{"formula": "Pt2Ga3", "sg": "No. 164", "xc": "r2SCAN", "rms displacement along one axis at 0 K (Pt) [Å]": 0.033, "rms displacement along one axis at 0 K (Ga) [Å]": 0.043}
{"formula": "CrGeVO6", "sg": "No. 102", "xc": "r2SCAN+U", "rms displacement along one axis at 0 K (Cr) [Å]": 0.035, "rms displacement along one axis at 0 K (Ge) [Å]": 0.034, "rms displacement along one axis at 0 K (V) [Å]": 0.038, "rms displacement along one axis at 0 K (O) [Å]": 0.051}
{"formula": "RbCuCl3", "sg": "No. 15", "xc": "r2SCAN+rVV10", "rms displacement along one axis at 0 K (Rb) [Å]": 0.060, "rms displacement along one axis at 0 K (Cu) [Å]": 0.052, "rms displacement along one axis at 0 K (Cl) [Å]": 0.063}
{"formula": "Zn2MnTa2O8", "sg": "No. 15", "xc": "r2SCAN+U", "rms displacement along one axis at 0 K (Zn) [Å]": 0.043, "rms displacement along one axis at 0 K (Mn) [Å]": 0.044, "rms displacement along one axis at 0 K (Ta) [Å]": 0.028, "rms displacement along one axis at 0 K (O) [Å]": 0.055}
{"formula": "YSbSe3", "sg": "No. 11", "xc": "r2SCAN+rVV10", "rms displacement along one axis at 0 K (Y) [Å]": 0.042, "rms displacement along one axis at 0 K (Sb) [Å]": 0.042, "rms displacement along one axis at 0 K (Se) [Å]": 0.045}
{"formula": "Zr5Sn3B", "sg": "No. 193", "xc": "r2SCAN", "rms displacement along one axis at 0 K (Zr) [Å]": 0.036, "rms displacement along one axis at 0 K (Sn) [Å]": 0.035, "rms displacement along one axis at 0 K (B) [Å]": 0.061}
{"formula": "Ca2GaTaO6", "sg": "No. 14", "xc": "r2SCAN", "rms displacement along one axis at 0 K (Ca) [Å]": 0.048, "rms displacement along one axis at 0 K (Ga) [Å]": 0.035, "rms displacement along one axis at 0 K (Ta) [Å]": 0.026, "rms displacement along one axis at 0 K (O) [Å]": 0.055}
{"formula": "Ba2VN3", "sg": "No. 64", "xc": "r2SCAN", "rms displacement along one axis at 0 K (Ba) [Å]": 0.038, "rms displacement along one axis at 0 K (V) [Å]": 0.037, "rms displacement along one axis at 0 K (N) [Å]": 0.064}
{"formula": "GdO2", "sg": "No. 12", "xc": "r2SCAN", "rms displacement along one axis at 0 K (Gd) [Å]": 0.030, "rms displacement along one axis at 0 K (O) [Å]": 0.056}
{"formula": "AgVAsO6", "sg": "No. 15", "xc": "r2SCAN", "rms displacement along one axis at 0 K (Ag) [Å]": 0.037, "rms displacement along one axis at 0 K (V) [Å]": 0.042, "rms displacement along one axis at 0 K (As) [Å]": 0.036, "rms displacement along one axis at 0 K (O) [Å]": 0.054}
{"formula": "CdZnSe2", "sg": "No. 160", "xc": "r2SCAN+rVV10", "rms displacement along one axis at 0 K (Cd) [Å]": 0.047, "rms displacement along one axis at 0 K (Zn) [Å]": 0.050, "rms displacement along one axis at 0 K (Se) [Å]": 0.044}
{"formula": "ZrCoSn", "sg": "No. 189", "xc": "r2SCAN", "rms displacement along one axis at 0 K (Zr) [Å]": 0.036, "rms displacement along one axis at 0 K (Co) [Å]": 0.043, "rms displacement along one axis at 0 K (Sn) [Å]": 0.033}